{"formula": "monoclinic YPO4", "sg": "P21/c", "xc": "r²SCAN+rVV10", "net magnetic moment [μB/formula unit]": 0.00}
{"formula": "hexagonal Y3O2", "sg": "P63/mmc", "xc": "DFT (r2SCAN)", "net magnetic moment [μB/formula unit]": 0.00}
{"formula": "Mn3GaAs", "sg": "P4/nmm", "xc": "DFT (PBE)", "net magnetic moment [μB/formula unit]": 0.9}
{"formula": "KCrSb", "sg": "P4/nmm", "xc": "r²SCAN+rVV10", "net magnetic moment [μB/formula unit]": 4.00}
{"formula": "cubic LuCu6O8", "sg": "Fm-3m", "xc": "r²SCAN+U", "remark": "the magnetic order is undecided", "net magnetic moment [μB/formula unit]": 1.00}
{"formula": "monoclinic OsS2I12", "sg": "C2/m", "xc": "rVV10", "remark": "another spin order may be lower", "net magnetic moment [μB/formula unit]": 2.00}
{"formula": "monoclinic CuNbCl6", "sg": "Cm", "xc": "r²SCAN+rVV10", "net magnetic moment [μB/formula unit]": 0.00}
{"formula": "monoclinic HgAl16Sn7O32", "sg": "Pm", "xc": "r²SCANh", "net magnetic moment [μB/formula unit]": 0.00}
{"formula": "orthorhombic ScCoAl", "sg": "Amm2", "xc": "DFT (r2SCAN)", "remark": "the magnetic order is undecided", "net magnetic moment [μB/formula unit]": 0.00}
{"formula": "cubic double perovskite Sr2MnWO6", "xc": "HSE12s", "remark": "other calculations of this phase find no net moment", "net magnetic moment [μB/formula unit]": 5.0}
{"formula": "orthorhombic Y4ZnGa3", "sg": "Imm2", "xc": "DFT (r2SCAN)", "net magnetic moment [μB/formula unit]": 0.89}
{"formula": "Ru3As2", "sg": "C2/m", "xc": "r²SCAN+rVV10", "net magnetic moment [μB/formula unit]": 0.00}
{"formula": "Zr5Pb3", "sg": "P63/mcm", "xc": "DFT (r2SCAN)", "net magnetic moment [μB/formula unit]": 0.00}
{"formula": "SmPd2Zn2", "sg": "I4/mmm", "xc": "DFT (PBE)", "remark": "another spin order may be lower", "net magnetic moment [μB/formula unit]": 6.0}
{"formula": "tetragonal Mn3O4", "sg": "I41/amd", "xc": "DFT (PBEsol)", "remark": "in its own antiferromagnetic order", "net magnetic moment [μB/formula unit]": 0.00}
{"formula": "triclinic FrFe2Cl7", "sg": "P-1", "xc": "r²SCAN+U", "net magnetic moment [μB/formula unit]": 0.00}
{"formula": "orthorhombic Ag5NiBr8", "sg": "Immm", "xc": "r²SCAN+U+rVV10", "net magnetic moment [μB/formula unit]": 0.00}
{"formula": "monoclinic WTiNbVO8", "sg": "Pm", "xc": "DFT (PBE)", "remark": "another spin order may be lower", "net magnetic moment [μB/formula unit]": 2.24}
{"formula": "hexagonal Pd4Hg2SbTe2", "sg": "P63/mmc", "xc": "DFT (r2SCAN)", "net magnetic moment [μB/formula unit]": 0.00}
{"formula": "Be2B3P7O24", "sg": "C222", "xc": "r²SCAN+rVV10", "net magnetic moment [μB/formula unit]": 0.00}
{"formula": "YMoGe", "sg": "P4/nmm", "xc": "WC", "net magnetic moment [μB/formula unit]": 0.13}
{"formula": "rhombohedral CoSnO3", "sg": "R-3", "xc": "DFT (PBE)", "remark": "other calculations of this phase find no net moment", "net magnetic moment [μB/formula unit]": 3.00}
{"formula": "tetragonal ZrNi2Ga5", "sg": "I4/mmm", "xc": "DFT (r2SCAN)", "net magnetic moment [μB/formula unit]": 0.00}
{"formula": "orthorhombic LuGe", "sg": "Cmcm", "xc": "DFT (r2SCAN)", "net magnetic moment [μB/formula unit]": 0.00}